Calculated properties

At the r²SCAN+U level, monoclinic Fe₂O(PO₄) (C2/c, #15) shows an elastic tensor component C11 of 287 GPa, an elastic tensor component C12 of 138 GPa, an elastic tensor component C13 of 115 GPa, an elastic tensor component C22 of 278 GPa, an elastic tensor component C23 of 112 GPa and an elastic tensor component C33 of 218 GPa. At the r2SCAN meta-GGA level, LaPdGa6 (P4/mmm) shows a mean atoms-in-molecules (AIM) charge on La of 1.46 e, a mean atoms-in-molecules (AIM) charge on Pd of -0.92 e and a mean atoms-in-molecules (AIM) charge on Ga of -0.09 e. At the r²SCAN+rVV10 and r²SCAN level, monoclinic BaSr₂CaSe₄ (barium strontium calcium selenide) (P2/m, #10) shows an αh of 2.30, a binding energy of the hole polaron of 59 meV, an effective mass of the hole polaron of 1.0 m0 and a mean longitudinal optical phonon energy of 25 meV. According to r2SCAN meta-GGA, tetragonal Nb₈Fe₂PdSb₄ (niobium iron palladium antimonide) (I-42m, #121) has a net spin moment of 0.00 μB/atom. According to DFT (PBEsol), Cs2LiIrCl6 (Fm-3m) has a transverse wave speed cT in a polycrystalline solid of 1.602 km s⁻¹ and a Debye temperature ΘD from the average sound velocity of 182.6 K. According to r²SCAN+SOC, Fe2CoB2 (Immm) has a spin magnetization μ₀M of 1.47 T. At the r²SCAN+U+rVV10 level, monoclinic FeSbO₂Br (P2₁, #4) shows a separation of the two highest valence bands in the VBM spin channel of 0.32 eV. At the OFR2 level, Nb_W× (next to 2 Nb, 2 Ta and 4 W) in monoclinic Ta₃Nb₂W₅ intermetallic (P2/m, #10) (40-site supercell, all Δμ = 0 relative to the elemental phases) (remark: doubtful: it includes the strain energy of another functional's geometry) shows a defect formation energy of 0.10 eV.